First-principles data

Formula & Symmetry & System & Method & Remark & Sommerfeld coefficient γ [mJ/(mol K²)] \\
\hline
Ir$_8$Co & #139 & - & PBEsol+DMFT & - & 23.463 \\
La$_2$Rh$_2$Bi & #127 & (100) surface plane, 3.8 Å thick film & PBEsol+DMFT & - & 5.935 \\
La$_3$NiSn & #194 & (10$\bar{1}$0) surface plane, 6.4 Å thick film & PBEsol+DMFT & - & 11.310 \\
YRu$_2$Sb$_2$ & #139 & - & PBEsol+DMFT & - & 6.945 \\
Ni3Co2 & Cmmm & on the lattice of Rh3Co2 & PBEsol+DMFT & - & 158.30 \\
NbNi & P21/m & on the lattice of MoNi & PBEsol+DMFT & - & 5.886 \\
TaV$_2$N & #12 & (010) surface plane, 6.5 Å thick film & PBEsol+DMFT & - & 9.396 \\
TaPd$_2$P$_2$ & #164 & - & PBEsol+DMFT & - & 5.055 \\
V3Se4 & P63/m & (0001) surface, 5.0 Å film & PBEsol+DMFT & - & 32.578 \\
Y$_2$Ni$_2$Te & #187 & - & PBEsol+DMFT & - & 14.570 \\
Mo$_2$GaC MAX phase & #194 & - & PBEsol+DMFT & - & 6.020 \\
Ta$_3$MoN$_2$ & #156 & - & PBEsol+DMFT & - & 7.794 \\
NbIrCuAl & #131 & - & PBEsol+DMFT & - & 6.380 \\
NbVN$_2$ & #156 & keeping the NbAlN$_2$ lattice & PBEsol+DMFT & - & 9.676 \\
YZr4Mn5 & P4/mmm & - & PBEsol+DMFT & - & 100.2 \\
TiIr$_5$ & #216 & keeping the TiCo$_5$ lattice & PBEsol+DMFT & - & 13.980 \\
ZrTi3Te8 & R-3m & -1% uniaxial strain along [1-100] & PBEsol+DMFT & - & 9.32 \\
Mn2Al4GaGe & P-3m1 & 2 + 2 superlattice & PBEsol+DMFT & - & 24.096 \\
PdSb$_2$ & #225 & - & PBEsol+DMFT & - & 2.274 \\
V$_3$Mn$_4$Si & #166 & - & PBEsol+DMFT & - & 27.976 \\
Ti$_3$Ni & #123 & - & PBEsol+DMFT & - & 12.072 \\
Ti4AlC2S & P-6m2 & - & PBEsol+DMFT & - & 5.776 \\
AuCu$_2$GaS$_4$ & #1 & - & PBEsol+DMFT & doubtful: differences from other cells or methods may come from unequal k-meshes, smearings or other settings & 11.192 \\
CaRh$_2$Sn$_7$ & #139 & - & PBEsol+DMFT & - & 9.30 \\
Zr$_3$PdSi$_3$ & #12 & - & PBEsol+DMFT & - & 7.546 \\
Fe4RhGa5 & P4/mmm & - & PBEsol+DMFT & - & 52.05 \\
B2 RuAl & Pm-3m & -1.6% biaxial strain in the (110) plane & PBEsol+DMFT & - & 4.352 \\
VSe$_2$ & #166 & - & PBEsol+DMFT & - & 13.119 \\
Ta$_5$VCo$_{10}$ & #71 & under biaxial strain of +1.5% in the (001) plane & PBEsol+DMFT & - & 68.80 \\
CoIr$_3$ & #139 & keeping the CoPt$_3$ lattice & PBEsol+DMFT & - & 18.992 \\
Ti$_3$Co & #71 & - & PBEsol+DMFT & - & 14.296 \\
Sc$_2$Fe$_{17}$ & #166 & - & PBEsol+DMFT & - & 273.8 \\